DFT results

Task: estimate the HSEsol result for Zn₁₆Si₁₆Sb₃₁N (C2, monoclinic).
Answer: cell volume (128 atoms) 3336 Å³

Task: estimate the PBE result for Ti₃N (titanium nitride) (P6₃22, hexagonal).
Answer: conventional cell volume 111.2 Å³, number of atoms in the cell 8 and volume per atom 13.90 Å³

Task: estimate the Stillinger-Weber (force field) result for zinc telluride (P6₃mc, hexagonal).
Answer: unit cell volume 227.1 Å³, number of atoms in the cell 8 and volume per atom 28.38 Å³

Q: What does r²SCAN give for CdP₂H (P2₁/c, monoclinic)?
A: The volume of the unit cell (16 atoms) is 309.6 Å³ and the volume per atom is 19.35 Å³.

Task: estimate the PBEsol result for Ti₄Ga₂AlGe₅ (titanium gallium aluminum germanide) (I-4m2, tetragonal).
Answer: cell volume 374.2 Å³ and number of atoms in the cell 24

Q: What does LDA give for wurtzite gallium nitride?
A: The unit cell volume is 45.98 Å³, the number of formula units Z is 2 and the volume per atom is 11.50 Å³.

Q: What does optB86b-vdW give for AgCdI3 (C2/m)?
A: The unit cell volume is 696.9 Å³, the number of formula units Z is 4 and the volume per atom is 34.85 Å³.

Q: What does r²SCAN give for MgRhZn intermetallic (Pm, monoclinic)?
A: The unit cell volume (Z = 2) is 87.51 Å³.

Task: estimate the r²SCAN result for Mg₅Zn₄Sn intermetallic (P4/mmm, tetragonal).
Answer: cell volume V 186.5 Å³ and number of formula units Z 1

Task: estimate the GFN1-xTB (tight binding) result for VC (Immm).
Answer: volume of the conventional unit cell 35.04 Å³, number of formula units Z 2 and volume per atom 8.760 Å³

Task: estimate the r2SCAN+rVV10 result for SrAgCrTe₃ (strontium silver chromium telluride) (P2₁/m, monoclinic).
Answer: volume of the conventional unit cell 326.7 Å³ and number of formula units Z 2

Task: estimate the r²SCAN result for LuScB₂O₆ (R-3, rhombohedral).
Answer: unit cell volume (hexagonal axes, 30 atoms) 320.7 Å³ and volume per atom 10.69 Å³

Task: estimate the PET-OMAD-S (machine-learned potential) result for ZnS (P63mc).
Answer: unit cell volume (Z = 16) 615.0 Å³

Q: What does PET-OMAD-S (machine-learned potential) give for KNaGeAs₂ (C2, monoclinic)?
A: The unit-cell volume is 556.6 Å³ and the number of formula units Z is 4.

Q: What does TM give for RbLaF₄ (rubidium lanthanum fluoride) (P4/mmm, tetragonal)?
A: The volume of the unit cell (6 atoms) is 108.3 Å³.

Q: What does r2SCAN+D3(BJ) give for Cu2SiGeO6 (Pmm2)?
A: The unit-cell volume is 116.1 Å³, the number of atoms in the cell is 10 and the volume per atom is 11.61 Å³.